{"compound": "VTi2Se6 (vanadium titanium selenide)", "space_group": "R-3", "method": "rVV10", "mean atomic volume [Å3/atom]": 21.9}
{"compound": "SrMgGe", "space_group": "Pnma", "system": "(100) surface, ending in Sr over Mg, from the bulk band edges", "method": "r2SCAN", "surface EA [eV]": 1.54}
{"compound": "Y8ZrN6 (yttrium zirconium nitride)", "space_group": "R-3", "system": "(2-1-16) facet", "method": "r2SCAN", "surface energy [J m-2]": 1.10}
{"compound": "intermetallic CaHfNi2", "space_group": "P4/mmm", "method": "r2SCAN", "volume-normalised absorption cross-section of a small spherical particle in water over 400–700 nm [μm²/μm³]": 25, "volume-normalised absorption cross-section of a small spherical particle in water over 700–1350 nm [μm²/μm³]": 6.2}
{"compound": "intermetallic SrMg2", "space_group": "Fd-3m", "method": "r2SCAN", "dNN(Mg–Mg) [angstrom]": 3.22, "dNN(Sr–Mg) [angstrom]": 3.78}
{"compound": "intermetallic HfCuAu", "space_group": "I4mm", "method": "r2SCAN, with independent particles", "193 nm k value of the film": 1.89, "193 nm refractive index (RI) of the film": 1.64}
{"compound": "Rb2Tl2PdO6", "space_group": "C2/m", "method": "r2SCAN", "mean on-site interatomic force constant (IFC) for Rb [N/m]": 50, "mean on-site interatomic force constant (IFC) for Tl [N/m]": 199, "mean on-site interatomic force constant (IFC) for Pd [N/m]": 569, "mean on-site interatomic force constant (IFC) for O [N/m]": 153}
{"compound": "amorphous In2O3-Ga2O3-SnO2-HfO2 (23.5 mol% Ga2O3, 20.2 mol% SnO2 and 11.8 mol% HfO2, balance In2O3)", "method": "r2SCAN with HSE06's shift", "remark": "a learned potential made the glass", "refractive index at 633 nm": 2.057}